{"formula": "Eu2Au10AlGa", "sg": "P-4m2", "case": "on the lattice of Ca2Au10AlGa", "xc": "DFT-r2SCAN", "average DOS within approximately ±0.4 eV of the Fermi level [states/eV per atom]": 1.124, "spin polarization around the Fermi energy [%]": 71.95, "largest local magnetic moment (spin contribution) [Bohr magnetons]": 6.455}